DFT results

When monoclinic CuCo2Se3 (space group C2/m, #12) is calculated with PET-OMat, harmonic, at constant volume, on a structure that the potential relaxed and DFT didn't, the harmonic heat capacity at 298 K by a learned potential is 142.2 J/(mol K).
We ran a learned potential, harmonic, at constant volume, without any electrons' part, on a structure that the potential relaxed and DFT didn't on orthorhombic Hf2B2O7 (space group Pnma, #62) and found that its harmonic heat capacity at 298 K by a learned potential is 167 J/(mol K).
When orthorhombic BiIr2O7 (space group Imma, #74) is calculated with PET-OMat, harmonic, at constant volume, on a structure that the potential relaxed and DFT didn't, the harmonic heat capacity at 298 K by a learned potential is 193 J/(mol K).
When monoclinic Hf3SnO8 (space group C2/c, #15) is calculated with a learned potential, harmonic, at constant volume, on a structure that the potential relaxed and DFT didn't, the harmonic heat capacity at 298 K by a learned potential is 224 J/(mol K).